DFT results

| Formula | Symmetry | System | Method | Remark | Result | measured |
|---|---|---|---|---|---|---|
| non-crystalline Ge19Se49S32 | - | - | r2SCAN+rVV10 | a learned potential made the glass | specific mass 3.52 g/cm^3 | - |
| rutile TiO2 | P42/mnm | - | G0W0 with the Bethe-Salpeter equation (from r2SCAN) | - | calculated Eg^opt (G0W0+BSE) 3.17 eV; G0W0-BSE energy of the first direct exciton 3.17 eV; calculated electron–hole binding energy counted in the optical gap E_opt 0.22 eV | band gap = 3.05 eV (rutile, approximate) |
| HfTe5 (010) grown on Te (10-10) | - | - | r2SCAN+rVV10 | - | shortest film–substrate distance 3.45 Å; interfacial dipole shift -0.11 eV | - |
| Cs2TlPu3O12 | C2/m | - | r2SCAN | - | shortest Pu–O bond length 1.79 Å; shortest Tl–O bond length 2.01 Å; shortest Cs–O bond length 3.15 Å | - |
| Ba2PtNpO6 | C2/m | - | r2SCAN+U | - | net magnetic moment μ 0.00 μ_B/atom | - |
| amorphous Al52Hf24Zr16Ti8 oxide | - | - | r2SCAN+rVV10 | a learned potential made the glass | amorphous limit of thermal conductivity (Cahill–Pohl) at 300 K 1.1 W/m-K; Cahill-Pohl minimum thermal conductivity at high temperature 1.3 W/m-K; longitudinal sound speed cL 5.95 km s⁻¹; shear sound velocity 3.21 km s⁻¹ | - |
| Y2Pd5Si2 | P4/mmm | - | r2SCAN | - | shear elastic modulus 57.8 GPa; Young's modulus (Y) 152 GPa; negative ratio of transverse to axial strain 0.32; volumetric mass density 8.29 g/cm^3; inverse volume compressibility 140 GPa; AU 0.38 | - |
| SiO2 | P1 | substitutional beryllium impurity at the silicon site (site 2 of 4), sublattice concentration 1/8 | DD-RSH-CAM | - | calculated E_gap (HOMO-LUMO) 6.148 eV; total spin moment per cell 2 μB; maximum spin magnetic moment on a single atom 0.750 μB | - |